HSE06 run on quadruple perovskite BiMn7O12 in C2/m finished: theoretical band gap = 1.10 eV